First-principles data

Formula & Space group & Theory & Drude plasma energy ħΩ_p [eV] & Root mean square (RMS) electron velocity on the Fermi surface [×10⁵ m/s] & λ × ρ_0 [×10⁻¹⁶ Ω m²] & Lowest free-carrier plasma energy [eV] & ω_p,max [eV] & Product of resistivity and electron mean free path along the most favourable axis [×10⁻¹⁶ Ω m²] \\
\hline
La₄AuAl & P2₁/m, #11 & DFT-r2SCAN & 2.41 & 2.55 & 23.3 & 2.26 & 2.59 & 20.3 \\